Calculated properties

Formula & Space group & Method & Result \\
\hline
CePtBi & F-43m & r2SCAN & unit cell volume 323.8 Å³; number of formula units Z 4 \\
Hf5VTe2 & #140 & r²SCAN+rVV10 & conventional cell volume (32 atoms) 664.3 Å³; volume per atom 20.76 Å³ \\
beta-dimagnesium silicide & - & PET-MAD-S 1.6 (machine-learned potential) & unit cell volume (12 atoms) 253.6 Å³ \\
CaTc2O8 & #164 & r²SCAN+rVV10 & unit cell volume 168.7 Å³; number of atoms in the cell 11 \\